Computed values

According to HSE06+SOC, Ag₂BeSnSe₄ in I-4 has an intrinsic electrical conductivity divided by the relaxation time at 900 K of 0.00098 ×10¹⁸ per Ω m s.
At the r2SCAN level, V₂GaN in R3m shows a 2p orbital population per N atom (occupied states) of 4.1 and an occupied N 2p band centre relative to E_F of -6.57 eV.
At the r²SCAN+rVV10 level, TiZrSeTe3 in P3m1 (on the lattice of TiMoSeTe3) shows an electronic DOS in a window of about ±0.2 eV centered on the Fermi energy of 0.395 states/eV per atom.
At the r2SCAN level, Th₂Cu₄GaSi₃ in P-4m2 shows an EFG tensor eigenvalue V_zz for Th of 14.1 ×10²¹ V/m², an EFG asymmetry parameter η at the Th site of 0.42, a Th quadrupolar coupling constant C_Q (absolute value) of 1058 MHz, a highest Th NQR frequency of 307 MHz, an EFG tensor eigenvalue V_zz for Ga of -9.99 ×10²¹ V/m² and an EFG asymmetry parameter η at the Ga site of 0.00.
At the r2SCAN level, Hf₂Ta₂B₂C₃ in P-3m1 shows a magnetization M of 0.00 Bohr magnetons per atom.
According to r2SCAN, Ti₂MoP₂ in P4/mbm has an electronic DOS in a window of about ±0.4 eV centered on the Fermi energy of 0.559 states/eV per atom, a G_H of 107.6 GPa, a Young's modulus (Voigt–Reuss–Hill average) of 269.2 GPa, an elastic modulus C11 of 319.6 GPa, an elastic modulus C12 of 96.88 GPa and an elastic modulus C13 of 125.4 GPa.
According to PBEsol, Sc3PtNi2 in P4/mmm has an E_form of -0.74 eV per atom.
At the r²SCAN with HSE06 band edges level, interstitial H in La2ZnPtO6 in P21/c (in the growth that favours it most) shows a formation energy (charge +1, Fermi level at VBM) of -0.32 eV, a formation energy (charge 0, Fermi level at VBM) of 2.20 eV and a formation energy (charge -1, Fermi level at VBM) of 4.39 eV.
According to r2SCAN, YMn₆Si₆ in P6/mmm has a relative change in magnetic moment per unit volumetric strain, (dM/M)/(dV/V) of 1.06 and a K of 155 GPa.
According to r2SCAN, ZnWN₂ in P6₃/mmc (T = 600 K) has a phonon frequency below which 50% of the heat is carried of 150 cm-1 and a phonon frequency below which 90% of the heat is carried of 243 cm-1.
According to r²SCAN+rVV10 shifted to the HSE06 gap, Rb₂PbCl₄ in Pbam has a refractive index extrapolated to infinite wavelength of 1.75, an optical permittivity ε_opt of 3.05, a n at 589 nm of 1.79, a long-wavelength birefringence of 0.032, a Δn(589 nm) of 0.037 and a V-number of 28.
According to r2SCAN, YbH₂ in P6₃/mmc has a reflection dip wavelength λ_dip of 700 nm and a dip reflectivity R_dip of 32 %.
According to r2SCAN, Ni₆SnAs in P4/mmm has a mean Ni Bader volume of 11.0 Å^3, a mean Sn Bader volume of 14.7 Å^3 and a mean As Bader volume of 14.0 Å^3.
At the r²SCAN+U level, Li5Ni4AlO10 in P1 shows an effective mass m_n* for electrons 5° away from [110] of 1.8 m_e, an effective mass m_n* for electrons 8° away from [1−1−1] of 6.4 m_e and an effective mass m_n* for electrons 35° away from [1−10] of 13 m_e.
At the r2SCAN level, SrNi₄GeP₂ in P4/mmm shows a volume per atom of 15.6 Å³/atom.
According to r²SCAN, from the optical spectrum, Fe₂Pd₃ in Cmcm has a free-carrier plasma frequency ω_p of 5.49 eV.
At the r2SCAN level, BaCaPuO₆ in P-31c shows a hull distance of 141 meV/atom, an E_coh of 5.32 eV per atom, a crystal density of 5.45 g/cm^3 and a formation energy with SOC of -2.699 eV per atom.
At the PBEsol level, GaNbO₄ in I-4 shows a lowest ω_opt(Γ) (< 0 if imaginary) of 25.65 cm-1, a ⟨ε_∞⟩ of 2.461, an orientationally averaged refractive index in the long-wavelength limit of 1.569 and an extraordinary minus ordinary refractive index of 0.000.
At the r²SCAN+U level, K2MnCl4F2 in C2/m shows a hull distance of 21 meV/atom and a crystal density of 2.53 g/cm^3.
According to r2SCAN, Co₂PtSe₄ in Fd-3m has a 3d orbital population per Co atom (occupied states) of 7.8, an occupied Co 3d band centre relative to E_F of -1.74 eV, a 5d orbital population per Pt atom (occupied states) of 8.8, an occupied Pt 5d band centre relative to E_F of -3.20 eV, a 4p orbital population per Se atom (occupied states) of 4.3 and an occupied Se 4p band centre relative to E_F of -4.20 eV.
According to PBEsol, Ti₄AuCu in P4/mmm has a bulk modulus K of 142 GPa.
At the r²SCAN with HSE06 band edges level, Ga-site Si in Cu₂GaAlO₄ in P-3m1 (at the allowed chemical potentials that minimize its formation energy) shows a formation energy (charge +1, Fermi level at VBM) of 0.03 eV and a formation energy (charge 0, Fermi level at VBM) of 2.83 eV.
At the r²SCAN+rVV10 level, amorphous Ge34Sb13Se30Te23 (remark: a learned potential made the glass; this method failed its lab check; its conductivities tend to be low) shows an Allen–Feldman κ at 600 K of 0.158 W/(m K).
According to r²SCAN+SOC, FeAs in P6₃/mmc has a magneto-crystalline anisotropy energy E_MCA of 0.28 meV per magnetic atom.